r²SCAN+rVV10 run on Ccce AuSn4(010) on Fm-3m CdO(100) (remark: this method failed a lab check: work of separation) finished: work of separation = 0.940 J/m^2
r²SCAN+rVV10 run on CsAu(110) [Pm-3m] on top of MnO(100) [Fm-3m] finished: work of separation = 0.65 J/m^2, shortest nearest-neighbour distance across the interface = 2.75 Å, interface dipole potential step ΔV = -0.88 eV